Computed values

formula	symmetry	functional	result
LiBF4	Pmn21	r2SCAN0	cell volume (12 atoms) 114.8 Å³
Ta3B2	P4/mbm	DFT (r2SCAN)	cell volume (Z = 2) 125.6 Å³
AuRbI3	C2/m	DFT (PBEsol)	cell volume (20 atoms) 780.0 Å³
Mo2Nb	P4/mmm	rMS-RPBEl	cell volume 97.56 Å³; number of formula units Z 2; volume per atom 16.26 Å³
SnZr2	Cmmm	hybrid DFT (HSE06)	cell volume (Z = 4) 265.2 Å³
NbSrNO2	I4cm	DFT (PBEsol)	cell volume 262.0 Å³; number of atoms in the cell 20
Zn4Cd2SOTe4	C2	DFT (PBEsol)	cell volume 595.9 Å³; number of atoms in the cell 24
In4NPAs2	Cm	PET-OMAD-S (machine-learned potential)	cell volume 382.7 Å³; number of atoms in the cell 16
L12 Ni3Pt	Pm-3m	DFT (LDA)	cell volume 45.21 Å³; number of formula units Z 1; volume per atom 11.30 Å³
CoFeCe	Imma	DFT (r2SCAN)	cell volume 191.3 Å³; number of atoms in the cell 12
Zr4Lu	I4/m	HSEsol	cell volume 236.1 Å³; number of atoms in the cell 10
C5H3Br2N	Fmm2	rVV10	cell volume (Z = 4) 621.4 Å³
TiZrSr2O6	I4/m	rigid-ion Morse (force field)	cell volume 261.9 Å³; number of formula units Z 2; volume per atom 13.10 Å³
SnGe(PO4)2	C2/m	DFT (r2SCAN)	cell volume 293.5 Å³; number of formula units Z 2
1T-titanium diselenide	-	r2SCAN+rVV10	cell volume (Z = 1) 66.30 Å³; volume per atom 22.10 Å³
FePt3B2	Fmm2	HISS	cell volume (Z = 4) 283.0 Å³; volume per atom 11.79 Å³